Computed values

When tetragonal Ag₂IrF₆ (#136) is calculated with HSE06, the calculated band gap is 1.75 eV.